DFT results

Compound  Space group  Theory  Remark  Result
C10H15Cl  P-1, no. 2  r2SCAN+rVV10  -  energy separation between the two highest valence bands 0.00 eV
Pt7Ge3Si  P-6m2, no. 187  r²SCAN  doubtful: it relaxed to a cell whose proportions differ from the given one's by over 8%  formation energy -0.30 eV/atom
BaGe7P12  R-3, no. 148  r2SCAN with spin–orbit coupling  The undoped crystal's own electrons and holes change the coefficient by 10 μV/K or more up to 10¹⁸ per cm³ at 900 K, and the second set's often at heavier doping and lower temperature too. Those values hang on the gap, and on giving electrons and holes the same relaxation time. r2SCAN usually makes a gap too narrow. HSE06 gives these bands a gap of 1.62 eV  intrinsic S at T = 900 K (DOS scattering model) 439 uV/K
ordered In1.5Al2.5P3Bi  R3m, no. 160  PET-MAD-S 1.6 (machine-learned potential)  -  Hill-averaged shear modulus GH 28.68 GPa; Young's modulus (Voigt–Reuss–Hill average) 74.79 GPa; C11 103.1 GPa; C12 40.99 GPa; C13 40.97 GPa; C33 120.7 GPa
DyMnO3  Pnma  r2SCAN+U  -  average partial charge on dysprosium by Bader partitioning 2.20 e; average partial charge on manganese by Bader partitioning 1.80 e; average partial charge on oxygen by Bader partitioning -1.33 e
Fm-3m BaTe(100) on Immm Rb2PtS2(001)  -  r2SCAN+rVV10  -  interfacial work of separation 0.310 J/m^2; closest atomic contact across the interface 3.72 Å; interface dipole potential 1.17 eV
monolayer CH stacked on monolayer BiOI  -  r2SCAN+rVV10 with HSE06 band edges  unreliable, as it has next to no gap; this method failed a lab check: barrier for holes  valence band offset ΔEv (positive if lower in the top layer) -1.10 eV
Fr3EuF6  R-3m  HSE06  -  computed min. direct gap 5.11 eV
Ta2FePdSn2  I-42d, no. 122  r²SCAN  -  E_hull 71 meV per atom; E_coh 5.35 eV/atom; ρ 11.3 g/cm³; formation energy per atom including spin-orbit coupling -0.145 eV/atom
Y2Ni3Si  P63/mmc  r²SCAN  -  nearest-neighbour Ni–Si distance 2.47 Å; nearest-neighbour Y–Ni distance 2.88 Å
YAu4Sn2  R-3m, no. 166  r²SCAN  -  DOS(EF) (with SOC) 0.42 per eV per atom
V12AlAs3  Pmmm, no. 47  r²SCAN  -  average partial charge on vanadium by Bader partitioning 0.39 e; average partial charge on aluminum by Bader partitioning -0.26 e; average partial charge on arsenic by Bader partitioning -1.49 e